Calculations on recoil-free γ-ray resonance absorption by tin-119 in F6O10Sn13 (space group C2/c, monoclinic) with r2SCAN meta-GGA yield an average isomer shift relative to CaSnO3 or SnO2 of 3.05 mm/s. With r2SCAN meta-GGA, we obtain for recoil-free γ-ray resonance absorption by tin-119 in Sn3Y2Zn3 (space group Pmmm, orthorhombic) an average isomer shift relative to CaSnO3 or SnO2 of 2.17 mm/s.